Calculated properties

revPBE0 run on Ba₄PI₄Br in C2/m, biaxially strained by +0.8% in the (100) plane finished: calculated band gap = 3.21 eV
HSE06 run on Ba₂Ag₂TeSeF₂ in P4mm finished: calculated band gap = 2.23 eV
HSE06 run on HfTaNbC₃ in P3m1, biaxially strained by -1.2% in the (112̄0) plane finished: calculated band gap = 0.00 eV
HSE06 run on YNi₂Cu₄ in I4/mmm finished: calculated band gap = 0.00 eV
HSE06 run on RbNbH₂Cl₈ in P1̄ finished: calculated band gap = 3.41 eV
PBEsol+DMFT run on MnFe₂Co₃ in P4/mmm, biaxially strained by +1.2% in the (110) plane finished: calculated band gap = 0.00 eV
HSE06 run on C₁₄H₁₃NO₄ in Pc finished: calculated band gap = 3.69 eV
HSE06 run on Rb₂IF in P4/nmm finished: calculated band gap = 5.23 eV